Calculated properties

HfZr3Cu2 in P4/mmm by r2SCAN -> electrons outside the atoms per formula unit 0.17